Simulation summary

Ni₅LiP (P4/mmm), uniaxially strained by +3% along [110]; PBEsol; cell volume per atom: 11.0 Å^3/atom
RhPt₃Al₂ (Pmc2₁); r2SCAN; imaginary part of the dielectric constant due to interband transitions at 0.5 eV: 78; imaginary part of the dielectric constant due to interband transitions at 0.75 eV: 45; imaginary part of the dielectric constant due to interband transitions at 1 eV: 44; imaginary part of the dielectric constant due to interband transitions at 1.25 eV: 30; imaginary part of the dielectric constant due to interband transitions at 1.5 eV: 31; imaginary part of the dielectric constant due to interband transitions at 2 eV: 24
La₃Mg₂Al (P4/mmm); r2SCAN; magnetic moment: 0.00 Bohr magnetons per atom
YPtGe2 (Immm), holes; HSE06+SOC; thermopower S with 1e+18 carriers/cm³ at 600 K: 8 uV/K; thermopower S with 1e+19 carriers/cm³ at 600 K: 8 uV/K; thermopower S with 1e+20 carriers/cm³ at 600 K: 8 uV/K; thermopower S with 1e+21 carriers/cm³ at 600 K: 10 uV/K
LaGaO₃(001) deposited on SnTe(110); r2SCAN+rVV10; work of separation W_sep: 0.61 J/m²; minimum distance across the interface d_min: 2.19 Å; interfacial dipole: -0.24 eV
Ba₂AlNbO₆ (Fm3̄m), silicon atom occupying an aluminum lattice site; r2SCAN with HSE06 band edges (remark: further charges may be stable); ε(+1/0) − Ev: 3.87 eV
BaPt2In2 (C2/c); r2SCAN; ⟨q_Bader⟩(Ba): 1.33 e; ⟨q_Bader⟩(Pt): -1.10 e; ⟨q_Bader⟩(In): 0.43 e
NaSr₂InI₂Br₄ (P1), at 0.5 gigapascals; r2SCAN; total (electronic + ionic) dielectric constant: 8.8
MgCoSb (R-3m); r2SCAN; DOS at EF with SOC: 0.48 per eV per atom
NiAs-type BaO (P63/mmc); r2SCAN shifted to the HSE06 gap; direct optical absorption onset E_onset at 1 μm⁻¹: 3.88 eV; calculated absorption edge offset above Eg: 0.07 eV; direct optical absorption onset E_onset at 10 μm⁻¹: 4.97 eV; direct absorption coefficient at 589 nm: 0.00 per μm; ideal solar cell efficiency η (thickness L = 0.5 μm, direct absorption): 0.1 %
V₃CrRh (C2/m); r2SCAN; N_3d(EF) of V in states/(eV·V atom): 0.85; N_3d(EF) of Cr in states/(eV·Cr atom): 0.62; N_4d(EF) of Rh in states/(eV·Rh atom): 0.55
Li2BeSiO4 (Pc); HSE06; calculated minimum direct band gap: 8.32 eV; calculated band gap with SOC: 8.04 eV